{"compound": "Li2AuGa", "space_group": "F-43m", "method": "LDA", "conventional cell volume (16 atoms) [Å³]": 225.3}
{"compound": "rhombohedral NbV2C2", "space_group": "R-3m, #166", "method": "r²SCAN", "cell volume V (hexagonal axes) [Å³]": 166.9, "number of formula units Z": 3, "volume per atom [Å³]": 11.12}
{"compound": "La6LuSe8", "space_group": "Fm-3m", "method": "PBEsol", "volume of the unit cell [Å³]": 1711, "number of formula units Z": 4, "volume per atom [Å³]": 28.52}
{"compound": "Pb2ZrTiO6", "space_group": "Pmm2", "method": "PBEsol", "unit cell volume (10 atoms) [Å³]": 137.9, "volume per atom [Å³]": 13.79}
{"compound": "tetragonal AuPF2", "space_group": "I-42d, #122", "method": "r2SCAN+rVV10", "cell volume (Z = 8) [Å³]": 748.2}
{"compound": "ZnSnSSe", "space_group": "P2/m", "method": "LDA", "unit-cell volume [Å³]": 163.2, "number of atoms in the cell": 8}
{"compound": "orthorhombic AgTaO3", "space_group": "Cmcm, #63", "method": "r2SCAN+rVV10", "unit cell volume (Z = 4) [Å³]": 258.6}
{"compound": "ZnInAlO4", "space_group": "R3m", "method": "r²SCAN", "volume of the conventional unit cell (hexagonal axes) [Å³]": 234.8, "number of formula units Z": 3}
{"compound": "rhombohedral LiScTi2O6", "space_group": "R3, #146", "method": "SevenNet-l3i5 (machine-learned potential)", "cell volume V (hexagonal axes, Z = 3) [Å³]": 322.9}
{"compound": "SiGe2", "space_group": "Fddd", "method": "PET-OMat-S (machine-learned potential)", "remark": "doubtful: it relaxed to a cell whose proportions differ from the given one's by over 8%", "volume of the conventional unit cell [Å³]": 434.9, "number of atoms in the cell": 24}
{"compound": "Mo2CrSi2", "space_group": "P4/mbm", "method": "PBEsol", "conventional cell volume (Z = 2) [Å³]": 135.7, "volume per atom [Å³]": 13.57}
{"compound": "rhombohedral Y3ScO6", "space_group": "R-3, #148", "method": "LAK", "cell volume (hexagonal axes) [Å³]": 869.5, "number of formula units Z": 6}
{"compound": "tetragonal SrMg2Zn2", "space_group": "I4/mmm, #139", "method": "PBEsol", "unit cell volume [Å³]": 234.4, "number of formula units Z": 2, "volume per atom [Å³]": 23.44}
{"compound": "monoclinic Ga8PAs7", "space_group": "Cm, #8", "method": "r²SCAN", "volume of the unit cell [Å³]": 722.7, "number of formula units Z": 2}
{"compound": "rhombohedral GeSi12C", "space_group": "R3m, #160", "method": "PBEsol", "volume of the conventional unit cell (hexagonal axes) [Å³]": 789.8, "number of formula units Z": 3}
{"compound": "orthorhombic NbPd", "space_group": "Pmma, #51", "method": "SevenNet-0 (machine-learned potential)", "volume of the conventional unit cell (4 atoms) [Å³]": 66.31}